{"formula": "tetragonal CuIn₅Se₄S₄", "sg": "P4̄2m", "xc": "r2SCAN+rVV10", "elastic constant (C11) [GPa]": 54.2, "elastic constant (C12) [GPa]": 35.5, "elastic constant (C13) [GPa]": 30.2, "elastic constant (C33) [GPa]": 51.5, "elastic constant (C44) [GPa]": 25.4, "elastic constant (C66) [GPa]": 32.7}
{"formula": "full-Heusler Co₂FeAl", "xc": "r2SCAN", "strongest Raman line [cm-1]": 260}
{"formula": "P42/mnm TaO2(100) on P-3m1 BaMg2P2(0001)", "xc": "r2SCAN+rVV10", "shortest distance across [Å]": 1.97, "interface dipole [eV]": 0.587}
{"formula": "BaPbMnO4", "sg": "Fmm2", "case": "on the lattice of BaCaMnO4", "xc": "PBEsol", "remark": "doubtful: it relaxed to a cell whose proportions differ from the given one's by over 8%", "calculated band gap [eV]": 0.2}
{"formula": "cubic Y₆Sn₂ON", "sg": "Fm3̄m", "xc": "r2SCAN", "states at Fermi level with spin-orbit coupling [per eV per atom]": 0.65}
{"formula": "monoclinic Na₂Cd₂SSe₂", "sg": "C2/m", "xc": "PBEsol", "remark": "doubtful", "static permittivity": 11}
{"formula": "cubic LiAlGe", "sg": "F4̄3m", "xc": "r2SCAN", "mean phonon frequency (Li) [cm-1]": 332, "mean phonon frequency (Al) [cm-1]": 264, "mean phonon frequency (Ge) [cm-1]": 167}
{"formula": "ThSi2", "sg": "I41/amd", "case": "(001) surface", "xc": "r2SCAN", "work function [eV]": 4.4}
{"formula": "brookite (titanium(IV) oxide)", "xc": "GW (G₀W₀@r2SCAN)", "calculated least direct gap [eV]": 3.92, "quasiparticle weight at valence top": 0.73, "quasiparticle weight at conduction bottom": 0.74, "experimental value": "band gap 3.0 eV (brookite)"}
{"formula": "TaO₂(110) (P4₂/mnm)/Ge(100) (Fd3̄m)", "xc": "r2SCAN+rVV10", "shortest distance across [Å]": 1.94, "interface dipole [eV]": -0.92}
{"formula": "NiPd4", "sg": "I4/mmm", "xc": "r2SCAN", "largest atomic moment [μB]": 1.11, "magnetisation [T]": 0.36, "size of the spin polarisation at Fermi level [%]": 63, "lead of parallel spins over the best other order [meV per magnetic atom]": 17}
{"formula": "PbLa2Te4", "sg": "I-42d", "xc": "r2SCAN+rVV10", "density [g/cm³]": 7.21, "energy above competing phases [meV/atom]": 31, "cohesive energy [eV/atom]": 4.54}
{"formula": "BaZnBe2F8", "sg": "C2/m", "xc": "r2SCAN", "electron mass (at 20° from [101]) [m_e]": 0.58, "electron mass (along b) [m_e]": 0.59, "electron mass (at 20° from c) [m_e]": 0.65}
{"formula": "triclinic C₁₀H₁₁ClO₂", "sg": "P1̄", "xc": "r2SCAN+rVV10", "shear modulus [GPa]": 5.6, "Young's modulus [GPa]": 14.8, "Poisson ratio": 0.31, "density [g/cm³]": 1.50, "hydrostatic bulk modulus [GPa]": 11.8, "universal anisotropy index": 3.9}
{"formula": "hexagonal ScHBrI", "sg": "P6₃mc", "xc": "HSE06+D3", "lowest optical phonon at the zone centre (negative if imaginary) [cm⁻¹]": 11.80}
{"formula": "CdHg2MgTe4", "sg": "I-4", "xc": "MACE-MPA-0 (machine-learned potential)", "lowest optical phonon at the zone centre (negative if imaginary) [cm⁻¹]": 25.56}
{"formula": "monoclinic CsSn₅Cl₁₁", "sg": "C2/m", "xc": "r2SCAN+rVV10", "energy above hull [meV/atom]": 66, "cohesive energy [eV/atom]": 3.22, "density [g/cm³]": 3.69, "formation energy with spin-orbit coupling [eV/atom]": -1.298}
{"formula": "tetragonal RhNi₂Sn", "sg": "P4/mmm", "xc": "PBEsol", "energy of formation [eV per atom]": -0.2}
{"formula": "rhombohedral ZnFe(CO₃)₂", "sg": "R3̄", "xc": "r2SCAN+U", "shear modulus [GPa]": 50, "Young's modulus [GPa]": 133}
{"formula": "triclinic C₁₈H₅₄B₂P₂Si₄", "sg": "P1̄", "xc": "r2SCAN+rVV10", "elastic constant (C44) [GPa]": 7.2, "elastic constant (C55) [GPa]": 5.1, "elastic constant (C66) [GPa]": 4.3, "elastic constant (C14) [GPa]": -0.9, "elastic constant (C15) [GPa]": 0.8, "elastic constant (C16) [GPa]": -2.4}
{"formula": "Li2WF6", "sg": "P42/mnm", "xc": "r2SCAN+U", "hole mass (in the ab plane) [m_e]": 6.2, "hole mass (along c) [m_e]": 6.8}
{"formula": "cubic Au₃NbTe₄", "sg": "P4̄3m", "xc": "r2SCAN+rVV10", "energy above hull [meV/atom]": 1, "cohesive energy [eV/atom]": 3.77, "density [g/cm³]": 8.29, "formation energy with spin-orbit coupling [eV/atom]": -0.243}
{"formula": "Cr2AlC", "sg": "R3m", "xc": "r2SCAN", "states at the Fermi level per eV per atom of its element (Cr 3d)": 0.76, "states at the Fermi level per eV per atom of its element (Al 3p)": 0.056, "states at the Fermi level per eV per atom of its element (C 2p)": 0.079}
{"formula": "cubic Ca₄Ir₇As₆", "sg": "Im3̄m", "xc": "r2SCAN", "unscreened plasma energy of free electrons [eV]": 2.12, "lowest plasmon [eV]": 17.60, "sunlight absorbed by an opaque piece [%]": 50, "daylight through a 10 nm film [%]": 27, "mean interband ε2 from 800 to 2500 nm": 23}